## Sc2Zr2GeS8 (space group No. 14)
r²SCAN results
volume: 23.0 A^3/atom

## monoclinic LaTaO4 (space group No. 14), N-for-O substitution, site 4e at 0.33 0.67 0.95
r2SCAN with HSE06 band edges results
number of unpaired electrons in the +3 charge state: 2
number of unpaired electrons in the +2 charge state: 1
number of unpaired electrons in the +1 charge state: 0.00
number of unpaired electrons in the -1 charge state: 0.00

## Zn2Sn2SbP3 (space group No. 5)
r2SCAN+rVV10 shifted to the HSE06 gap results
n(589 nm) at 56° from c: 3.99
refractive index n along [010] at λ = 589 nm: 4.27
refractive index for 589 nm light polarised at an angle of 29° to the a-axis: 4.50

## WRh3Ga2 (space group No. 123)
r²SCAN results
ratio of absorption cross-section to particle volume for a small sphere suspended in water at wavelengths of 400 to 700 nm: 12 μm²/μm³
ratio of absorption cross-section to particle volume for a small sphere suspended in water at wavelengths of 700 to 1350 nm: 4.0 μm²/μm³

## CrH2Cl6 (space group No. 15)
r2SCAN+U+rVV10 shifted to the HSE06 gap results
calculated absorption threshold measured from the band-gap energy: 0.09 eV
direct-transition absorption onset at α = 10 × 10⁴ cm⁻¹: 1.61 eV
limiting efficiency of a 0.5-micrometre-thick solar cell based on the direct absorption spectrum: 29.9 %

## antiperovskite Sc3InN (space group Pm-3m), (210) surface
r²SCAN results
surface energy: 1.85 J m⁻²

## BaSrMgAs2 (space group No. 36)
HSE06+SOC results
thermoelectric power of the undoped crystal at 900 K with density-of-states scattering: -641 μV K⁻¹

## In2Sn2O5 (space group No. 164)
r2SCAN+rVV10 results
E_f: -1.42 eV atom⁻¹

## YRhGa3Ge (space group No. 107)
r²SCAN results
Bader partial charge averaged over Y sites: 1.64 e
Bader partial charge averaged over Rh sites: -1.17 e
Bader partial charge averaged over Ga sites: 0.14 e
Bader partial charge averaged over Ge sites: -0.88 e

## CaZn(AsO4)F (space group No. 15), electrons as charge carriers
r2SCAN+SOC results
peak τ-scaled power factor σS²/τ at 300 K: 2.7 ×10¹⁰ W/(m K² s)
peak τ-scaled power factor σS²/τ at 600 K: 7.5 ×10¹⁰ W/(m K² s)
peak τ-scaled power factor σS²/τ at 900 K: 13 ×10¹⁰ W/(m K² s)

## Ca3C3I2 (space group No. 63)
r2SCAN+rVV10 results
density: 3.86 g/cm³
energy relative to competing phases: 82 meV/atom
energy of cohesion: 4.88 eV atom⁻¹

## SiSeS (space group No. 12), (20-1) slab, top layer S, then Se
r2SCAN+rVV10 results
S surface-atom displacement along the outward normal, referenced to the slab center: 0.02 Å